DFT results

formula	method	remark	result
Mg(0001) [P6₃/mmc]/FePt(001) [P4/mmm], fit 4	r²SCAN+rVV10	-	work of interfacial separation 3.62 J/m²; closest atomic contact across the interface 2.59 Å; CPD -1.35 eV
LaSb(100) [Fm3̄m]/W(100) [Im3̄m], fit 2	r²SCAN+rVV10	-	work of interfacial separation 3.49 J/m²; closest atomic contact across the interface 2.87 Å; CPD -0.609 eV
ZrSiSe(001) [P4/nmm]/TiC(100) [Fm3̄m]	r²SCAN+rVV10	-	work of interfacial separation 0.477 J/m²; closest atomic contact across the interface 2.94 Å; CPD 0.268 eV
film of V(110) on Sr-ended SrZrO₃(101)	r²SCAN+rVV10	this method failed a lab check: a work of adhesion's change between two substrates	work of separation (WoS) 1.48 J/m²; W_ad (capped at 2γ_metal) 1.48 J/m²; equilibrium contact angle 120 °
BaF₂(110) [Fm3̄m]/CuAlS₂(110) [I4̄2d]	r²SCAN+rVV10	-	work of interfacial separation 0.652 J/m²; closest atomic contact across the interface 1.70 Å; interfacial dipole shift -1.74 eV
Mo₂GaC(0001) [P6₃/mmc]/4H SiC(0001)A	r²SCAN+rVV10	this method failed a lab check: work of separation	work of interfacial separation 5.28 J/m²
Fe(100) [Im3̄m]/NdOCl(001) [P4/nmm]	r²SCAN+rVV10	this method failed a lab check: work of separation	work of interfacial separation 0.433 J/m²
Ni₃P(110) [I4̄]/TaSi₂(0001) [P6₄22]	r²SCAN+rVV10	-	work of interfacial separation 3.72 J/m²; closest atomic contact across the interface 2.17 Å; CPD 0.593 eV
film of Tl(0001) on C49-structured TiSi₂(001)	r²SCAN+rVV10	-	work of separation (WoS) 1.18 J/m²; W_ad (capped at 2γ_metal) 0.94 J/m²; equilibrium contact angle 0 °; interfacial distance 2.51 Å
R-3m Bi(0001) on Pm-3m TiIr3(100)	r²SCAN+rVV10	-	work of interfacial separation 2.58 J/m²; closest atomic contact across the interface 2.82 Å; CPD -0.96 eV
CaGe₂O₅(010) [P1̄]/BiOBr(001) [P4/nmm]	r²SCAN+rVV10	-	work of interfacial separation 0.38 J/m²; closest atomic contact across the interface 2.34 Å; interfacial dipole shift -0.67 eV
I41/amd TiO2(112) on I4/mmm Sr2TiO4(001)	r²SCAN+rVV10	-	work of interfacial separation 0.845 J/m²; closest atomic contact across the interface 2.43 Å; interfacial dipole shift 1.81 eV
Nb₅Te₄(110) [I4/m]/Ti₅Te₄(110) [I4/m]	r²SCAN+rVV10	-	work of interfacial separation 0.71 J/m²; closest atomic contact across the interface 2.74 Å; CPD 0.25 eV
TeO₃(0001) [R3̄c]/Al₂O₃(0001) [R3̄c], fit 2	r²SCAN+rVV10	-	work of interfacial separation 3.32 J/m²; closest atomic contact across the interface 1.78 Å; interfacial dipole shift 0.320 eV
Hf(0001) [P6₃/mmc]/ZnGeAs₂(101) [I4̄2d]	r²SCAN+rVV10	this method failed a lab check: work of separation	work of interfacial separation 2.77 J/m²
CaMg₂As₂(0001) [P3̄m1]/Na₃P(101̄0) [P6₃/mmc], fit 2	r²SCAN+rVV10	-	work of interfacial separation 0.589 J/m²; closest atomic contact across the interface 2.43 Å; interfacial dipole shift 0.934 eV
Ti₂AlC(0001) [P6₃/mmc]/NaI(100) [Fm3̄m], fit 2	r²SCAN+rVV10	this method failed a lab check: work of separation	work of interfacial separation 0.925 J/m²
CrSb(0001) [P6₃/mmc]/Ag₂BaSnSe₄(010) [I222]	r²SCAN+rVV10	this method failed a lab check: work of separation	work of interfacial separation 1.65 J/m²
As₂SO₆(001) [P2₁2₁2]/MoTe₂(0001) [P6₃/mmc]	r²SCAN+rVV10	-	work of interfacial separation 0.234 J/m²; closest atomic contact across the interface 3.36 Å; interfacial dipole shift -0.0120 eV
XeF₂(110) [I4/mmm]/Bi₂Te₃(0001) [R3̄m]	r²SCAN+rVV10	-	work of interfacial separation 0.18 J/m²; closest atomic contact across the interface 3.48 Å; interfacial dipole shift -0.16 eV
TiN(100) [Fm3̄m]/CoCr₂O₄(100) [Fd3̄m]	r²SCAN+rVV10	this method failed a lab check: work of separation	work of interfacial separation 2.21 J/m²
VN(100) [Fm3̄m]/Mg(0001) [P6₃/mmc], fit 4	r²SCAN+rVV10	-	work of interfacial separation 1.40 J/m²; closest atomic contact across the interface 2.12 Å; CPD -0.192 eV
Pm-3m YB6(110) on P4mm PbTiO3(100)	r²SCAN+rVV10	this method failed a lab check: work of separation	work of interfacial separation 2.10 J/m²
PtTe₂(0001) [P3̄m1]/SrSiO₃(111̄) [C2/c], fit 3	r²SCAN+rVV10	this method failed a lab check: work of separation	work of interfacial separation 0.306 J/m²